DFT results

| Crystal | Space group | System | Method | Remark | Result |
|---|---|---|---|---|---|
| Zn3TeS2 | Cc | - | r²SCAN | - | C$_{46}$ -11.5 GPa |
| Ta3Nb2W | Imma | - | r²SCAN | - | ⟨V$_{Bader}$⟩(Ta) 17.3 Å^3; ⟨V$_{Bader}$⟩(Nb) 16.8 Å^3; ⟨V$_{Bader}$⟩(W) 20.2 Å^3 |
| Sc2InN3 | P-3m1 | at 4 GPa | HSE | - | volume per atom 12 Å³ per atom |
| Ba$_4$SrSn$_5$O$_{15}$ | P4/mmm | - | r2SCAN+SOC | - | intrinsic carrier density at 900 K 3.7e+15 cm^-3 |
| P-3m1 Sm2O2Se(01-11) on Imma SiB3(110) | - | - | r2SCAN+rVV10 with HSE06 band edges | 4f levels left out | barrier height for holes going from Sm$_2$O$_2$Se to SiB$_3$ -0.96 eV; barrier height for electrons going from SiB$_3$ to Sm$_2$O$_2$Se -0.17 eV |
| Sc$_5$Si$_2$Sb$_2$ | Cmce | - | r²SCAN | - | ⟨V$_{Bader}$⟩(Sc) 12.1 Å^3; ⟨V$_{Bader}$⟩(Si) 28.5 Å^3; ⟨V$_{Bader}$⟩(Sb) 37.9 Å^3 |
| V2Ru3Pt | I41/amd | - | r²SCAN | - | mean net atomic charge of V from Bader analysis 1.14 e; mean net atomic charge of Ru from Bader analysis -0.44 e; mean net atomic charge of Pt from Bader analysis -0.96 e |
| Y3Co7Al2 | R-3m | - | r²SCAN | - | formation energy -0.2 eV per atom |
| HfTe | I4$_1$md | +2.25% shear strain between [110] and [001] | MACE-MPA-0 (machine-learned potential) | without LO-TO splitting | highest optical phonon frequency at Γ 164 cm^-1 |
| monoclinic CuO | C2/c | - | HSE | - | theoretical energy band gap 2.6 eV |
| Sr$_{0.5}$Ca$_{0.5}$HfO$_3$/KNbO$_3$ (substrate: Sr$_{0.5}$Ca$_{0.5}$HfO$_3$(001)) | - | - | a dielectric-dependent hybrid+SOC | - | barrier height for holes going from Sr$_{0.5}$Ca$_{0.5}$HfO$_3$ to KNbO$_3$ -0.617 eV; theoretical band gap of Sr$_{0.5}$Ca$_{0.5}$HfO$_3$ 6.492 eV; theoretical band gap of KNbO$_3$ 2.819 eV |
| Nb$_3$Br$_8$ | R$\bar{3}$m | - | MS2 | in its own antiferromagnetic order | total magnetic moment per atom 0.0 μB/atom |
| Pb$_2$MnI$_6$ | P$\bar{3}$1m | - | r2SCAN+U+rVV10 | - | volume per atom 40 Å³ per atom |
| Zn$_2$FeAl$_3$O$_8$(01$\bar{1}$2) surface | R$\bar{3}$m | terminated by a half-occupied layer of Al$_2$O$_4$ over Zn | r2SCAN+U | - | specific surface energy 1.4 J/m2 |
| PdSnAs | P2$_1$/c | - | r²SCAN | - | mean net atomic charge of Pd from Bader analysis -0.44 e; mean net atomic charge of Sn from Bader analysis 0.68 e; mean net atomic charge of As from Bader analysis -0.24 e |
| Ba$_3$SrRhO$_6$ | R$\bar{3}$c | - | HSE | - | theoretical energy band gap 1.4 eV |
| Ca$_2$Ni$_2$Cu | Immm | - | r2SCAN+rVV10 | - | total magnetic moment per atom 0.0 μB/atom |
| C12H4F4Cl2O2 | P-1 | - | r2SCAN+D3(BJ) | - | distance from carbon to the furthest atom in its first coordination sphere 1.389 Å |
| CrB-type TaB(010) deposited on β-Ag$_2$MoO$_4$(110) | - | - | r2SCAN+rVV10 | this method failed a lab check: work of separation | ideal work of separation (W$_{sep}$) 3.81 J/m2 |
| Rh3Ir2Pt3 | Immm | 193Ir Mössbauer spectrum | r²SCAN | - | isomer shift at Ir nuclei with respect to a metallic Ir absorber 0.08 mm/s |
| Ir$_4$In$_4$AlB | C2/m | - | MACE-MPA-0 (machine-learned potential) | - | formation energy -0.3 eV per atom |
| KCaNpBr$_6$ | P$\bar{3}$1c | - | r2SCAN+U | - | volume per atom 38 Å³ per atom |
| SrIrO$_4$ | C2/c | - | r²SCAN | - | C$_{46}$ -3.2 GPa |
| Ca$_4$In$_3$ | R$\bar{3}$ | - | r²SCAN | - | ε$_1$ at 633 nm -8.1; ε$_2$ at 633 nm 14 |